Calculated properties

r2SCAN with spin–orbit coupling predicts that electrons in the conduction band of indium vanadate (I4₁/amd) has a Seebeck coefficient S at T = 600 K and doping concentration 1e+18 cm⁻³ of -752 μV/K, a Seebeck coefficient S at T = 600 K and doping concentration 1e+19 cm⁻³ of -554 μV/K, a Seebeck coefficient S at T = 600 K and doping concentration 1e+20 cm⁻³ of -356 μV/K and a Seebeck coefficient S at T = 600 K and doping concentration 1e+21 cm⁻³ of -165 μV/K. r2SCAN with spin–orbit coupling gives hole transport in CuAlSnSe₄ (I4̄) (remark: The undoped crystal's own electrons and holes change the coefficient by 10 μV/K or more up to 10¹⁸ per cm³ at 900 K, and the second set's often at heavier doping and lower temperature too. Those values hang on the gap, and on giving electrons and holes the same relaxation time. r2SCAN usually makes a gap too narrow. HSE06 gives these bands a gap of 1.52 eV) a Seebeck coefficient S at T = 600 K and doping concentration 1e+18 cm⁻³ of 701 μV/K, a Seebeck coefficient S at T = 600 K and doping concentration 1e+19 cm⁻³ of 504 μV/K, a Seebeck coefficient S at T = 600 K and doping concentration 1e+20 cm⁻³ of 314 μV/K and a Seebeck coefficient S at T = 600 K and doping concentration 1e+21 cm⁻³ of 154 μV/K. r2SCAN with spin–orbit coupling predicts that electrons in the conduction band of α-potassium nitrate has a Seebeck coefficient S at T = 600 K and doping concentration 1e+18 cm⁻³ of -686 μV/K, a Seebeck coefficient S at T = 600 K and doping concentration 1e+19 cm⁻³ of -488 μV/K, a Seebeck coefficient S at T = 600 K and doping concentration 1e+20 cm⁻³ of -293 μV/K and a Seebeck coefficient S at T = 600 K and doping concentration 1e+21 cm⁻³ of -123 μV/K. r2SCAN with spin–orbit coupling gives hole transport in Ba₄BiSbO (I4mm) (remark: The undoped crystal's own electrons and holes change the coefficient by 10 μV/K or more up to 10¹⁹ per cm³ at 900 K, and the second set's often at heavier doping and lower temperature too. Those values hang on the gap, and on giving electrons and holes the same relaxation time. r2SCAN usually makes a gap too narrow. HSE06 gives these bands a gap of 0.70 eV) a Seebeck coefficient S at T = 600 K and doping concentration 1e+18 cm⁻³ of 448 μV/K, a Seebeck coefficient S at T = 600 K and doping concentration 1e+19 cm⁻³ of 265 μV/K, a Seebeck coefficient S at T = 600 K and doping concentration 1e+20 cm⁻³ of 106 μV/K and a Seebeck coefficient S at T = 600 K and doping concentration 1e+21 cm⁻³ of 54 μV/K.